[rev-vdW-DF2] Sn4S3SeTe4 [P3m1]: formation energy = -0.10 eV/atom
[r2SCAN] Cu2O3 [Fdd2]: elastic stiffness C11 = 270 GPa, elastic stiffness C12 = 81.5 GPa, elastic stiffness C13 = 80.2 GPa, elastic stiffness C22 = 278 GPa, elastic stiffness C23 = 126 GPa, elastic stiffness C33 = 106 GPa